Calculated properties

NaLiRaSnTe4 (space group I-4) by M06-2X → strong-absorption onset (α = 10 μm⁻¹) 4.963 eV, power reflection coefficient at 589 nm 14.04 %, refractive index at 589 nm 2.199, extinction coefficient κ (λ = 589 nm) 0.000, refractive index at 193 nm 3.149, extinction coefficient κ (λ = 193 nm) 0.804
K2(H6TeO6)(NO3)2·2H2O (space group P21/c) by r2SCAN → elastic stiffness constant C44 11.3 GPa, elastic stiffness constant C55 15.0 GPa, elastic stiffness constant C66 11.2 GPa, elastic stiffness constant C15 -3.2 GPa, elastic stiffness constant C25 -6.4 GPa, elastic stiffness constant C35 -5.4 GPa
Ba5Mo2O10 (space group Cc) by HSE06 → calculated band-gap energy 1.8 eV
MnGeS4 (space group C2/m) by r²SCAN+rVV10 and PBEsol+U → highest polar longitudinal optical phonon frequency 390 cm⁻¹
Nd3Ag4Sn4 (space group Immm) by r2SCAN → nearest-neighbour Ag–Sn distance 2.77 Å, nearest-neighbour Nd–Sn distance 3.25 Å, nearest-neighbour Nd–Ag distance 3.31 Å
SrO (space group P63/mmc), started as wurtzite by LDA → static k value 10; vs measured: SrO (Fm-3m): static permittivity = 13.3 (273 K, at 2 MHz)
scheelite calcium tungstate (001) deposited on monoclinic strontium pyroborate (001) by r²SCAN+rVV10 with HSE06 band edges → Ev(CaWO4) - Ev(Sr2B2O5) -1.18 eV, Ec(CaWO4) - Ec(Sr2B2O5) -1.77 eV
V6W5Cr (space group Immm) by r2SCAN → elastic stiffness constant C11 317 GPa, elastic stiffness constant C12 157 GPa, elastic stiffness constant C13 197 GPa, elastic stiffness constant C22 372 GPa, elastic stiffness constant C23 148 GPa, elastic stiffness constant C33 315 GPa
cubic niobium monoxide (100) on fluorite-type nickel disilicide (110) by r²SCAN+rVV10 → separation work 3.22 J m-2, shortest interfacial contact distance 2.49 Å, ΔΦ (NbO relative to NiSi2) -1.74 eV
TiMn2Fe5 (space group I4/mmm), +3% isotropic strain within the (001) plane by PBEsol (remark: doubtful: it relaxed to a cell whose proportions differ from the given one's by over 8%) → mean atomic volume 11 Å3/atom
BaCu2GeSe4 (space group P3121), La on Ba's site, in the growth that favours it most by r²SCAN+rVV10 with HSE06 band edges → defect formation energy E^f for a mid-gap Fermi level 0.59 eV
TiGe2O6 (space group P-31m), cell parameters taken from TiSn2O6 by PBEsol → lowest q = 0 optical phonon frequency ν_opt (minus sign if imaginary) -278.6 cm⁻¹, ε∞ (isotropic average) 7.099, orientationally averaged refractive index in the long-wavelength limit 2.664, birefringence (ne − no) 0.070